Simulation summary

HgCd2Se2Te [Imm2] was studied in DFT-PBEsol, where its cell volume V (12 atoms) equals 362.9 Å³.
Within PET-OMat-S (machine-learned potential), Al2Ga2N3P [R3m] is found to have a unit-cell volume (hexagonal axes, Z = 3) of 314.1 Å³ and a volume per atom of 13.09 Å³.
Within r²SCAN+rVV10, Sr3SnBr4F4 [P4mm] is found to have a unit cell volume (Z = 1) of 256.7 Å³.
AlLaPAs [R3m] was studied in r²SCAN+D3(BJ)-ATM, where its unit cell volume (hexagonal axes, Z = 6) equals 688.0 Å³.
Pb2ZrTiO6 [Pmm2] was studied in SevenNet-l3i5 (machine-learned potential), where its unit cell volume (10 atoms) equals 144.7 Å³ and its volume per atom equals 14.47 Å³.
ScNi2 [Fd-3m] was studied in r²SCAN+rVV10, where its unit cell volume equals 317.9 Å³ and its number of formula units Z equals 8.
Within DFT-r2SCAN, Au2YSi [Cmcm] is found to have a volume of the conventional unit cell of 304.3 Å³ and a number of atoms in the cell of 16.
Within vdW-DF3-opt1, Ru3Ti5 [P4/mmm] is found to have a unit cell volume (8 atoms) of 117.3 Å³.
Within DFT-PBEsol, HfSn2O4 [P42/mbc] is found to have a cell volume V (28 atoms) of 475.8 Å³.
InCdRh2 [P4/mmm] was studied in DFT-PBEsol, where its conventional cell volume equals 64.10 Å³, its number of atoms in the cell equals 4 and its volume per atom equals 16.03 Å³.
Within DFT-PBE, Re3W [P4/mmm] is found to have a unit cell volume (Z = 1) of 61.27 Å³ and a volume per atom of 15.32 Å³.
Zr3Si3N8 [P31c] was studied in DFT-PBEsol, where its cell volume V equals 377.1 Å³ and its number of formula units Z equals 2.
CeNi2SiGe [I4mm] was studied in DFT-PBE, where its volume of the unit cell equals 161.6 Å³ and its number of formula units Z equals 2.
Within DFT-r2SCAN, NpBr3 [P63/m] is found to have a cell volume V (Z = 2) of 244.3 Å³.
Ti3HfO8 [Immm] was studied in SevenNet-l3i5 (machine-learned potential), where its unit cell volume equals 268.7 Å³ and its number of formula units Z equals 2.
Ba2LaYPd4 [Pmm2] was studied in DFT-r2SCAN, where its unit cell volume (Z = 1) equals 221.6 Å³.
Within PET-OMat-S (machine-learned potential), MnFeNiGa [Imm2] is found to have a volume of the conventional unit cell of 94.91 Å³ and a number of formula units Z of 2.
BeTiO3 [R3c] was studied in DFT-r2SCAN, where its volume of the conventional unit cell (hexagonal axes) equals 272.1 Å³, its number of atoms in the cell equals 30 and its volume per atom equals 9.070 Å³.
Within DFT-r2SCAN, Ga3Rh3Ge4 [Im-3m] is found to have a conventional cell volume (Z = 4) of 653.6 Å³.
MgLi [P-6m2] was studied in PET-OMat-S (machine-learned potential), where its unit cell volume equals 42.25 Å³ and its number of atoms in the cell equals 2.
Within PBE+U, GdRu12C6 [R-3m] is found to have a conventional cell volume (hexagonal axes) of 697.1 Å³ and a number of atoms in the cell of 57.
Ti3CaBa2O9 [Pmm2] was studied in DFT (LDA), where its unit cell volume equals 178.8 Å³, its number of formula units Z equals 1 and its volume per atom equals 11.92 Å³.
Within DFT-r2SCAN, Lu3Bi2Zr3O8 [P4/mmm] is found to have a unit cell volume (16 atoms) of 247.2 Å³.
Within DFT-HSE06, InAl2Sb3 [Cc] is found to have a conventional cell volume of 745.7 Å³ and a number of formula units Z of 4.
Ti2Sn2S5Se3 [Pm] was studied in rev-vdW-DF2, where its cell volume equals 267.7 Å³ and its number of atoms in the cell equals 12.
Within DFT-r2SCAN, Mo3W3Sn2 [R-3] is found to have a cell volume (hexagonal axes) of 797.1 Å³, a number of formula units Z of 6 and a volume per atom of 16.61 Å³.
Ra2SrPuO6 [P21/c] was studied in DFT-r2SCAN, where its cell volume V equals 354.8 Å³ and its number of atoms in the cell equals 20.
W2BiSmO9 [Pnma] was studied in SCAN, where its cell volume (Z = 4) equals 732.2 Å³ and its volume per atom equals 14.08 Å³.
Within PET-OMat-S (machine-learned potential), Nb4MoTa3Hf4 [I4mm] is found to have a cell volume of 465.8 Å³ and a number of formula units Z of 2.
IrNaCs2H6 [P-3m1] was studied in DFT-r2SCAN, where its unit cell volume equals 194.9 Å³ and its number of atoms in the cell equals 10.
Within SCAN, PtTeO4 [I-4] is found to have a volume of the unit cell (12 atoms) of 177.8 Å³.
Within DFT-r2SCAN, PdRh2CoSc4 [R-3m] is found to have a unit cell volume (hexagonal axes, 24 atoms) of 401.3 Å³.